Simulation summary

We ran GFN1-xTB (tight binding) on GeGa2O4 [Ama2, orthorhombic] and found that its G_VRH is 28.26 GPa, its VRH Young's modulus is 72.39 GPa, its ν_H is 0.281, its isotropic aggregate V_P is 4.705 km s⁻¹, its polycrystalline transverse sound velocity is 2.596 km s⁻¹ and its Debye temperature (elastic) is 344.6 K.
When Mn5Pd [Amm2, orthorhombic] is calculated with SevenNet-0 (machine-learned potential), the G_VRH is 68.70 GPa, the VRH Young's modulus is 189.1 GPa, the ν_H is 0.376, the isotropic aggregate V_P is 6.259 km s⁻¹, the polycrystalline transverse sound velocity is 2.788 km s⁻¹ and the Debye temperature (elastic) is 409.9 K.
We ran PET-MAD-S 1.6 (machine-learned potential) on BaAu2SiS3Se [P1] and found that its G_VRH is 11.35 GPa, its VRH Young's modulus is 30.62 GPa and its ν_H is 0.349.
When GeSeS [P-4m2, tetragonal] is calculated with rev-vdW-DF2 (remark: doubtful: the cell is unstable against strain in DFT), the G_VRH is 14.39 GPa, the VRH Young's modulus is 37.48 GPa, the elastic stiffness coefficient c11 is 111.5 GPa, the elastic stiffness coefficient c12 is 10.90 GPa, the elastic stiffness coefficient c13 is 16.02 GPa and the elastic stiffness coefficient c33 is 28.30 GPa.
When C6H28N6S6Si2 [P-1, triclinic] is calculated with r2SCAN, the G_VRH is 7.09 GPa, the VRH Young's modulus is 18.73 GPa, the ν_H is 0.321, the isotropic aggregate V_P is 4.321 km s⁻¹ and the polycrystalline transverse sound velocity is 2.221 km s⁻¹.
When K2H2Te [C2/c] is calculated with PBEsol+SOC, the G_VRH is 5.08 GPa, the VRH Young's modulus is 13.63 GPa, the ν_H is 0.341, the isotropic aggregate V_P is 2.842 km s⁻¹ and the polycrystalline transverse sound velocity is 1.397 km s⁻¹.
When LaKF4 [P4/mmm] (on the lattice of LaAgF4) is calculated with PBEsol, the G_VRH is 32.19 GPa, the VRH Young's modulus is 85.46 GPa, the elastic stiffness coefficient c11 is 157.5 GPa, the elastic stiffness coefficient c12 is 61.93 GPa and the elastic stiffness coefficient c13 is 55.12 GPa.
We ran PET-OMat-S (machine-learned potential) on CrCo2Te4 [C2/m, monoclinic] and found that its G_VRH is 41.46 GPa, its VRH Young's modulus is 97.60 GPa, its ν_H is 0.177, its isotropic aggregate V_P is 3.722 km s⁻¹, its polycrystalline transverse sound velocity is 2.332 km s⁻¹ and its Debye temperature (elastic) is 276.4 K.
When Ti4Pt4Sn3Si [P-43m] is calculated with PET-OMAD-S (machine-learned potential), the G_VRH is 59.00 GPa, the VRH Young's modulus is 156.2 GPa, the maximum zone-centre phonon frequency ω_max of the modelled cell is 322.0 cm^-1, the E_mix (ref. TiPtSn and TiPtSi, both F-43m) is 10.26 meV atom⁻¹, the ν_H is 0.324 and the isotropic aggregate V_P is 4.748 km s⁻¹.
When AgPbTeF [P4/nmm, tetragonal] is calculated with SevenNet-l3i5 (machine-learned potential), the G_VRH is 4.79 GPa, the VRH Young's modulus is 13.85 GPa, the elastic stiffness coefficient c11 is 65.62 GPa, the elastic stiffness coefficient c12 is 26.18 GPa, the elastic stiffness coefficient c13 is 35.94 GPa and the elastic stiffness coefficient c33 is 54.23 GPa.
When Hf2SnSSe5 [Cm, monoclinic] is calculated with vdW-DF2, the G_VRH is 12.68 GPa, the VRH Young's modulus is 32.54 GPa and the ν_H is 0.283.
We ran MEAM (force field) on Cr3Co [Pm-3n, cubic] and found that its G_VRH is 143.3 GPa, its VRH Young's modulus is 343.7 GPa, its elastic stiffness coefficient c11 is 402.6 GPa, its elastic stiffness coefficient c12 is 84.26 GPa, its elastic stiffness coefficient c44 is 133.6 GPa and its ν_H is 0.199.
When CoPtNi2Al4 [P4mm, tetragonal] is calculated with SevenNet-0 (machine-learned potential), the G_VRH is 28.81 GPa, the VRH Young's modulus is 81.76 GPa, the elastic stiffness coefficient c11 is 181.2 GPa, the elastic stiffness coefficient c12 is 158.6 GPa, the elastic stiffness coefficient c13 is 160.1 GPa and the elastic stiffness coefficient c33 is 202.3 GPa.
We ran PET-MAD-S 1.6 (machine-learned potential) on W3Mo3SnGe [R3, rhombohedral] and found that its G_VRH is 122.5 GPa, its VRH Young's modulus is 310.1 GPa, its elastic stiffness coefficient c11 is 377.3 GPa, its elastic stiffness coefficient c12 is 134.4 GPa, its elastic stiffness coefficient c13 is 151.3 GPa and its elastic stiffness coefficient c33 is 358.3 GPa.
When Au3InSnBi [R3, rhombohedral] is calculated with PET-OMAD-S (machine-learned potential), the G_VRH is 9.53 GPa, the VRH Young's modulus is 27.54 GPa, the elastic stiffness coefficient c11 is 92.54 GPa, the elastic stiffness coefficient c12 is 77.74 GPa, the elastic stiffness coefficient c13 is 75.99 GPa and the elastic stiffness coefficient c33 is 117.8 GPa.
When HgZn4Se4Te [R3m, rhombohedral] is calculated with Stillinger-Weber (force field), the G_VRH is 25.35 GPa, the VRH Young's modulus is 67.55 GPa, the elastic stiffness coefficient c11 is 112.6 GPa, the elastic stiffness coefficient c12 is 53.52 GPa, the elastic stiffness coefficient c13 is 45.82 GPa and the elastic stiffness coefficient c33 is 93.68 GPa.
When Pb2Si [P3m1, trigonal] is calculated with PET-MAD-S 1.6 (machine-learned potential), the G_VRH is 15.51 GPa, the VRH Young's modulus is 41.31 GPa, the elastic stiffness coefficient c11 is 64.07 GPa, the elastic stiffness coefficient c12 is 29.56 GPa, the elastic stiffness coefficient c13 is 28.62 GPa and the elastic stiffness coefficient c33 is 67.21 GPa.
We ran PET-OMat-S (machine-learned potential) on CuAlTe2 [P3m1, trigonal] and found that its G_VRH is 18.90 GPa, its VRH Young's modulus is 49.94 GPa, its elastic stiffness coefficient c11 is 74.83 GPa, its elastic stiffness coefficient c12 is 42.19 GPa, its elastic stiffness coefficient c13 is 22.85 GPa and its elastic stiffness coefficient c33 is 92.82 GPa.
We ran PET-MAD-S 1.6 (machine-learned potential) on W4MoC4 [I4/m, tetragonal] and found that its G_VRH is 172.6 GPa, its VRH Young's modulus is 444.8 GPa, its elastic stiffness coefficient c11 is 601.3 GPa, its elastic stiffness coefficient c12 is 260.2 GPa, its elastic stiffness coefficient c13 is 172.5 GPa and its elastic stiffness coefficient c33 is 743.6 GPa.
When Ga2InN2Sb [Cm, monoclinic] is calculated with PET-OMat-S (machine-learned potential), the G_VRH is 41.35 GPa, the VRH Young's modulus is 107.5 GPa, the ν_H is 0.299, the isotropic aggregate V_P is 4.791 km s⁻¹, the polycrystalline transverse sound velocity is 2.564 km s⁻¹ and the Debye temperature (elastic) is 326.7 K.
We ran PET-MAD-S 1.6 (machine-learned potential) on hexagonal CdTe and found that its G_VRH is 13.28 GPa, its VRH Young's modulus is 35.68 GPa, its elastic stiffness coefficient c11 is 57.19 GPa, its elastic stiffness coefficient c12 is 30.60 GPa, its elastic stiffness coefficient c13 is 25.37 GPa and its elastic stiffness coefficient c33 is 64.83 GPa. Measurements on CdTe (F-43m) find a shear modulus of 14.2 GPa and a Young's modulus of 36.5 GPa (polycrystal, 298 K, hot-pressed).
We ran SevenNet-l3i5 (machine-learned potential) on Pd2NiSn4 [R-3m] and found that its G_VRH is 19.55 GPa, its VRH Young's modulus is 54.44 GPa, its elastic stiffness coefficient c11 is 106.2 GPa, its elastic stiffness coefficient c12 is 76.12 GPa, its elastic stiffness coefficient c13 is 73.02 GPa and its elastic stiffness coefficient c33 is 102.0 GPa.
When MnFe7 [Fm-3m, cubic] is calculated with MEAM (force field), the G_VRH is 45.57 GPa, the VRH Young's modulus is 125.4 GPa, the elastic stiffness coefficient c11 is 194.6 GPa, the elastic stiffness coefficient c12 is 154.9 GPa, the elastic stiffness coefficient c44 is 78.70 GPa and the ν_H is 0.376.
When K2MgSiS4 [I-42m, tetragonal] is calculated with MACE-MPA-0 (machine-learned potential), the G_VRH is 13.22 GPa, the VRH Young's modulus is 33.92 GPa, the elastic stiffness coefficient c11 is 43.65 GPa, the elastic stiffness coefficient c12 is 13.76 GPa, the elastic stiffness coefficient c13 is 9.18 GPa and the elastic stiffness coefficient c33 is 92.91 GPa.